SevenNet-l3i5+D3(BJ) (machine-learned potential) predicts that GaNO4 (I-4) has a unit-cell volume (12 atoms) of 133.5 Å³.
MACE-MPA-0 (machine-learned potential) predicts that MgZn2O3 (P3m1) has a unit-cell volume of 147.8 Å³, a number of atoms in the cell of 12 and a volume per atom of 12.32 Å³.
r²SCAN gives MoAg (Pmma) a unit-cell volume of 65.03 Å³ and a number of atoms in the cell of 4.
r²SCAN gives La2W3O12 (C2/c) a unit-cell volume (Z = 4) of 1036 Å³.
SevenNet-l3i5 (machine-learned potential) gives MgYNi2Ga2 (P-3m1) a unit-cell volume (Z = 1) of 101.2 Å³.
LAK predicts that Al2AsSb (P-4m2) has a unit-cell volume of 108.1 Å³ and a number of atoms in the cell of 4.
r²SCAN predicts that awaruite (FeNi3) has a unit-cell volume (Z = 1) of 43.39 Å³.
GGA-PBEsol predicts that LiNa2S4Sb (C2) has a unit-cell volume of 1132 Å³ and a number of formula units Z of 6.
r²SCAN predicts that MnCo3Al2 (P4/mmm) has a unit-cell volume of 69.02 Å³ and a number of atoms in the cell of 6.
GGA-PBEsol predicts that Ni6Pd2SbSn3 (Pmm2) has a unit-cell volume (Z = 1) of 190.0 Å³.
SevenNet-l3i5 (machine-learned potential) gives Ag2O4Sc (I41/a) a unit-cell volume (Z = 4) of 337.8 Å³ and a volume per atom of 12.07 Å³.
r2SCAN+D3(BJ)-ATM predicts that InNbO4 (F-43m) has a unit-cell volume (Z = 4) of 704.0 Å³.